DFT results

r2SCAN run on cubic ZnAuPdZr in F-43m, No. 216 finished: energy above hull = 75 meV/atom, cohesive energy = 4.24 eV/atom, states at Fermi level = 0.58 per eV per atom, unenhanced Sommerfeld coefficient = 5.48 mJ/(mol K²), density = 11.2 g/cm³, formation energy with spin-orbit coupling = -0.589 eV/atom
r2SCAN run on orthorhombic Ga2Pd3Y3 in Cmcm, No. 63 finished: energy above hull = 57 meV/atom, cohesive energy = 4.67 eV/atom, states at Fermi level = 0.73 per eV per atom, unenhanced Sommerfeld coefficient = 13.84 mJ/(mol K²), density = 7.33 g/cm³
r2SCAN run on CrFeB2 in Pmc21 finished: energy above hull = 13 meV/atom, cohesive energy = 5.47 eV/atom, states at Fermi level = 0.42 per eV per atom, unenhanced Sommerfeld coefficient = 4.00 mJ/(mol K²), density = 6.44 g/cm³
r2SCAN run on tetragonal Bi2AuPd2 in P4/mbm, No. 127 finished: energy above hull = 92 meV/atom, cohesive energy = 3.38 eV/atom, states at Fermi level = 0.33 per eV per atom, unenhanced Sommerfeld coefficient = 3.85 mJ/(mol K²), density = 13.07 g/cm³, formation energy with spin-orbit coupling = -0.076 eV/atom
r2SCAN+rVV10 run on monoclinic NH4ReCl6 in C2/c, No. 15 finished: energy above hull = 1 meV/atom, cohesive energy = 3.31 eV/atom, states at Fermi level = 0.32 per eV per atom, unenhanced Sommerfeld coefficient = 9.0 mJ/(mol K²), density = 3.43 g/cm³, formation energy with spin-orbit coupling = -0.808 eV/atom
r2SCAN run on monoclinic W2Sc4Ge3C3 in C2/c, No. 15 finished: energy above hull = 0.0 meV/atom, cohesive energy = 6.20 eV/atom, states at Fermi level = 0.29 per eV per atom, unenhanced Sommerfeld coefficient = 8.2 mJ/(mol K²), density = 7.42 g/cm³, formation energy with spin-orbit coupling = -0.647 eV/atom
r2SCAN run on monoclinic La6C2O3N in C2/m, No. 12 finished: energy above hull = 29 meV/atom, cohesive energy = 6.24 eV/atom, states at Fermi level = 0.18 per eV per atom, unenhanced Sommerfeld coefficient = 4.9 mJ/(mol K²), density = 6.80 g/cm³
r2SCAN run on cubic SnSc3B in Pm-3m, No. 221 finished: energy above hull = 0.0 meV/atom, cohesive energy = 4.99 eV/atom, states at Fermi level = 0.24 per eV per atom, unenhanced Sommerfeld coefficient = 2.85 mJ/(mol K²), density = 4.37 g/cm³, formation energy with spin-orbit coupling = -0.688 eV/atom